Formula & Symmetry & Case & Functional & Remark & Magnetic moment [μ_B/atom] \\
\hline
Np2H2Br3Cl & No. 156 & - & r2SCAN+rVV10 & - & 0.50 \\
Ta2Mn3Ir & No. 166 & - & DFT (r2SCAN) & - & 0.00 \\
AuGaTeS & No. 9 & - & r2SCAN+rVV10 & - & 0.00 \\
CaMgF4 & C2/c & - & DFT (r2SCAN) & - & 0.00 \\
CrSn4 & No. 229 & - & DFT (r2SCAN) & - & 0.61 \\
LiVCo2 & No. 225 & - & DFT (r2SCAN) & - & 0.00 \\
PtSnO3 & No. 148 & - & r2SCAN+rVV10 & - & 0.00 \\
ZrRuP2 & P63/mmc & - & r2SCAN+rVV10 & the magnetic order is undecided & 0.01 \\
V5(PO4)2(P2O7)2 & No. 14 & - & r2SCAN+U & - & 0.09 \\
Hf2TiN3 & No. 164 & - & OFR2 & - & 0.00 \\
L10 NiPd & P4/mmm & - & DFT (r2SCAN) & - & 0.60 \\
RbNiInCl6 & No. 149 & - & PBEsol+SOC & - & 0.22 \\
gallium(III) phosphide & - & - & HSE06+D3 & - & 0.00 \\
TiTaMoMn & No. 99 & - & DFT (r2SCAN) & - & 0.00 \\
PrMn2GeSi & I4mm & - & DFT (r2SCAN) & 4f moments left out & 0.00 \\
CoAg3Cu2 & No. 12 & (110) facet, 10.3 Å thin film & hybrid DFT (HSE06) & - & 0.34 \\